First-principles data

Crystal, Space group, Functional, Mean Bader charge (Ca) [e], Mean Bader charge (Hf) [e], Mean Bader charge (Ta) [e], Mean Bader charge (N) [e]
Ca₂HfTaN₄, P2/m, r2SCAN, 1.39, 2.30, 2.39, -1.86